DFT results

crystal & symmetry & system & method & remark & result \\
\hline
rhombohedral UPbO$_4$ & R-3m, #166 & - & BEEF-vdW & - & density 9.62 g/cm³ \\
trigonal Sn$_4$Cu$_3$Se$_2$I$_7$ & P3m1, #156 & - & a calculation of effective masses (r2SCAN on HSE06+D3's structure, without spin-orbit coupling) & - & mean hole mass 0.32 mₑ; density-of-states mass of the electrons 0.58 mₑ; electron mass in the lightest direction 0.41 mₑ; electron mass in the heaviest direction 32.82 mₑ; electrons' distance to the next band at their edge 0.51 eV; density-of-states mass of the holes 0.39 mₑ \\
BiFe3O3(TeO3)3 & R3c & - & r2SCAN+U & - & shear modulus 24.6 GPa; Young's modulus 60 GPa \\
InGa2AlP4 & I-42m & - & PET-OMAD-S (machine-learned potential) & without LO-TO splitting & highest zone-center phonon frequency 435 cm⁻¹ \\
tetragonal PtFe$_2$Cr & P4/mmm, #123 & - & r²SCAN & - & largest atomic moment 3.21 μB; magnetisation 0.43 T; size of the spin polarisation at Fermi level 72 %; lead of parallel spins over the best other order -376 meV per magnetic atom \\
trigonal Al$_2$GaP$_2$As & P3m1, #156 & biaxially strained by +2% in the (0001) plane & GGA-PBEsol & - & lowest optical phonon at the zone centre (negative if imaginary) 69.43 cm⁻¹; mean lattice thermal conductivity at 300 K 34.03 W/(m K); lattice thermal conductivity across the c axis at 300 K 38.10 W/(m K); lattice thermal conductivity along the c axis at 300 K 25.90 W/(m K); mean lattice thermal conductivity at 300 K with a single isotope of each element 34.45 W/(m K) \\
B2 AlPt & - & - & GGA-PBEsol & - & density of states within about 0.4 eV of the Fermi level 0.338 states/eV per atom; highest zone-centre vibration of the computed cell 285.5 cm⁻¹ \\
cubic Rb$_2$SiI$_6$ & Fm-3m, #225 & - & HSE & - & calculated least direct gap 0.67 eV \\
LuZrHgGa2 & Pmc21 & - & GGA-PBE & - & formation energy -0.48 eV per atom \\
triclinic W$_2$NbTaS$_8$ & P1, #1 & Bi$_\text{W}$ (site 2 of 2), 1 out of 4 & DFT-LDA & doubtful: it includes the strain energy of another functional's geometry & substitution energy 5.00 eV \\
monoclinic NbSe$_2$Cl$_2$ & C2/m, #12 & - & HSE & - & calculated least direct gap 1.36 eV \\
trigonal Ti$_2$Hf$_3$N$_4$Cl$_2$ & P-3m1, #164 & - & GGA-PBE & - & volume 14.3 Å³ per atom \\
K2LiMnF6 & I4/mmm & - & r2SCAN+U & - & density 3.31 g/cm³; energy above competing phases -18 meV/atom \\
Al2NP & R-3m & - & GGA-PBEsol & - & formation energy -0.53 eV per atom \\
hexagonal Rh$_3$Zr$_5$S & P6$_3$/mcm, #193 & - & r²SCAN & - & volume 18.4 Å³ per atom \\
monoclinic SnSr$_4$I$_4$ & C2/m, #12 & - & r²SCAN & - & volume 43.9 Å³ per atom \\